Calculated properties

At the r2SCAN meta-GGA level, CoErGa in Pnma shows an elastic constant (C44) of 47.9 GPa, an elastic constant (C55) of 52.1 GPa and an elastic constant (C66) of 52.6 GPa.
According to r2SCAN meta-GGA, MnTe4V2 in C2/m has an elastic constant (C11) of 88.3 GPa, an elastic constant (C12) of 29.3 GPa, an elastic constant (C13) of 30.2 GPa, an elastic constant (C22) of 100 GPa, an elastic constant (C23) of 36.7 GPa and an elastic constant (C33) of 96.9 GPa.
At the r2SCAN meta-GGA level, La2PdAu in P21/m shows an elastic constant (C44) of 18.4 GPa, an elastic constant (C55) of 9.4 GPa, an elastic constant (C66) of 21.1 GPa, an elastic constant (C15) of 1.2 GPa, an elastic constant (C25) of 6.6 GPa and an elastic constant (C35) of -3.2 GPa.
According to r²SCAN+rVV10, Zr2TaS6 in C2/m has an elastic constant (C46) of 22.1 GPa.
According to r2SCAN meta-GGA, CaFeGe2Ru in I-4m2 has an elastic constant (C11) of 173 GPa, an elastic constant (C12) of 78.8 GPa, an elastic constant (C13) of 73.0 GPa, an elastic constant (C33) of 162 GPa, an elastic constant (C44) of 58.9 GPa and an elastic constant (C66) of 70.1 GPa.
At the r2SCAN meta-GGA level, CrCuHfS4 in Imma shows an elastic constant (C44) of 43.9 GPa, an elastic constant (C55) of 50.0 GPa and an elastic constant (C66) of 34.0 GPa.
According to r2SCAN meta-GGA, Cu2Ga2Ni3 in C2/m has an elastic constant (C44) of 67.6 GPa, an elastic constant (C55) of 49.7 GPa, an elastic constant (C66) of 103 GPa, an elastic constant (C15) of -50.5 GPa, an elastic constant (C25) of 21.1 GPa and an elastic constant (C35) of 25.3 GPa.
At the r2SCAN meta-GGA level, B2CuO16S4 in P-1 shows an elastic constant (C11) of 36.1 GPa, an elastic constant (C12) of 18.1 GPa, an elastic constant (C13) of 16.3 GPa, an elastic constant (C22) of 90.8 GPa, an elastic constant (C23) of 31.9 GPa and an elastic constant (C33) of 66.4 GPa.
At the r²SCAN+rVV10 level, ordered HgSn0.5Ge0.5As2 in I-4 shows an elastic constant (C11) of 85.7 GPa, an elastic constant (C12) of 48.4 GPa, an elastic constant (C13) of 50.0 GPa, an elastic constant (C33) of 81.2 GPa, an elastic constant (C44) of 37.8 GPa and an elastic constant (C66) of 37.3 GPa.
According to r²SCAN+rVV10, LiGeTe2 in P-1 has an elastic constant (C11) of 39.8 GPa, an elastic constant (C12) of 9.6 GPa, an elastic constant (C13) of 11.3 GPa, an elastic constant (C22) of 37.4 GPa, an elastic constant (C23) of 19.0 GPa and an elastic constant (C33) of 49.4 GPa.
According to r²SCAN+U, Ca2Mo3O8 in P-1 has an elastic constant (C11) of 200 GPa, an elastic constant (C12) of 88.4 GPa, an elastic constant (C13) of 84.2 GPa, an elastic constant (C22) of 247 GPa, an elastic constant (C23) of 81.8 GPa and an elastic constant (C33) of 181 GPa.
According to r2SCAN meta-GGA, Ti2VIr in P42/mmc has an elastic constant (C11) of 316 GPa, an elastic constant (C12) of 116 GPa, an elastic constant (C13) of 145 GPa, an elastic constant (C33) of 357 GPa, an elastic constant (C44) of 58.1 GPa and an elastic constant (C66) of 75.2 GPa.
At the r2SCAN meta-GGA level, MgPt4Sc3 in P4/mmm shows an elastic constant (C11) of 214 GPa, an elastic constant (C12) of 90.9 GPa, an elastic constant (C13) of 129 GPa, an elastic constant (C33) of 170 GPa, an elastic constant (C44) of 59.8 GPa and an elastic constant (C66) of 23.9 GPa.
At the r2SCAN meta-GGA level, Al22Mo5 in Fdd2 shows an elastic constant (C11) of 306 GPa, an elastic constant (C12) of 70.9 GPa, an elastic constant (C13) of 70.4 GPa, an elastic constant (C22) of 233 GPa, an elastic constant (C23) of 67.1 GPa and an elastic constant (C33) of 251 GPa.
At the r²SCAN+U level, C8H8N2Na2O14U in P-1 shows an elastic constant (C45) of -4.9 GPa, an elastic constant (C46) of -2.9 GPa and an elastic constant (C56) of 4.7 GPa.
At the r2SCAN meta-GGA level, Sr3Pt4Zn7 in C2/m shows an elastic constant (C46) of -7.9 GPa.